With PBEsol+DMFT, we obtain for ErTiGe (space group P4/nmm) a γel of 7.335 mJ/(mol K²).
With DFT-r2SCAN, we obtain for La2Pt3CuSi4 (space group P-4m2) an E above hull of 0.0 meV atom⁻¹, a crystal binding energy relative to isolated atoms of 5.81 eV atom⁻¹, a total density of states (TDOS) at EF of 0.40 per eV per atom, a Sommerfeld parameter γ from the bare DOS at EF of 9.3 mJ/(mol K²), a density of 9.55 g/cm^3 and a formation energy with SOC of -1.056 eV atom⁻¹.
Calculations on InCu5Ni6 (space group P2/m) with DFT-r2SCAN yield an E above hull of 91 meV atom⁻¹, a crystal binding energy relative to isolated atoms of 4.10 eV atom⁻¹, a total density of states (TDOS) at EF of 0.66 per eV per atom, a Sommerfeld parameter γ from the bare DOS at EF of 18.6 mJ/(mol K²) and a density of 9.38 g/cm^3.
Calculations on Co2NbB2 (space group Cmc2_1) with DFT-r2SCAN yield an E above hull of 53 meV atom⁻¹, a crystal binding energy relative to isolated atoms of 6.10 eV atom⁻¹, a total density of states (TDOS) at EF of 0.67 per eV per atom, a Sommerfeld parameter γ from the bare DOS at EF of 7.90 mJ/(mol K²) and a density of 8.01 g/cm^3.